compound, space group, functional, result
BeOsSi, I4mm, HSE06, cell volume V (Z = 2) 67.29 Å³
Br6 O1 Si2, P42nm, r2SCAN, conventional cell volume 650.3 Å³; number of atoms in the cell 18; volume per atom 36.13 Å³
Cu1 Sb2 U1, P4/nmm, PBEsol, conventional cell volume 171.5 Å³; number of formula units Z 2; volume per atom 21.43 Å³
Mg2 O5 Zn3, Imm2, SevenNet-0 (machine-learned potential), volume of the conventional unit cell (20 atoms) 247.6 Å³
Ag2 In1 K1 Sb2, P21/m, PBE, volume of the conventional unit cell 358.7 Å³; number of atoms in the cell 12
Ba1 Pt1, P63/mmc, PBEsol, cell volume V (Z = 2) 117.1 Å³
HgTa2O6, P42/mnm, r2SCAN, unit-cell volume (Z = 2) 230.8 Å³
Ge1 Si1 W1, I4mm, MACE-MPA-0 (machine-learned potential), cell volume 86.48 Å³; number of atoms in the cell 6
Mn5 Sn2 Ta3, R-3m, r2SCAN, volume of the conventional unit cell (hexagonal axes) 477.9 Å³; number of formula units Z 3
Bi1 In3 Te2, P-3m1, r2SCAN+rVV10, volume of the unit cell 178.4 Å³; number of atoms in the cell 6
Cs2 Li1 O4 V1, Cmc21, PBE, conventional cell volume (Z = 4) 633.6 Å³
Cs1 F20 H4 K2 N1 Si2, P1, r2SCAN, unit-cell volume 448.8 Å³; number of atoms in the cell 30; volume per atom 14.96 Å³